{"compound": "CoNi2Cu3Zn3Al3", "space_group": "#35", "method": "PBEsol", "conventional cell volume (24 atoms) [Å³]": 288.8}
{"compound": "MgNi3B2", "space_group": "#180", "method": "r2SCAN", "conventional cell volume (18 atoms) [Å³]": 176.6, "volume per atom [Å³]": 9.810}
{"compound": "Hg4ZrCl5", "space_group": "#65", "method": "r2SCAN+D4", "conventional cell volume [Å³]": 602.0, "number of atoms in the cell": 20}
{"compound": "Mo2NbSnS8", "space_group": "#38", "method": "rVV10", "conventional cell volume [Å³]": 981.2, "number of formula units Z": 4}
{"compound": "SiGe9", "space_group": "I-4m2", "method": "PBEsol", "conventional cell volume (20 atoms) [Å³]": 450.0}
{"compound": "MgZrPd2", "space_group": "#123", "method": "PBEsol", "conventional cell volume [Å³]": 67.45, "number of formula units Z": 1, "volume per atom [Å³]": 16.86}
{"compound": "scandium pyrogermanate", "space_group": "#227", "method": "r2SCAN", "conventional cell volume (88 atoms) [Å³]": 888.8}
{"compound": "ordered GaSb0.4As0.6", "space_group": "#8", "method": "r2SCAN", "conventional cell volume (20 atoms) [Å³]": 501.3}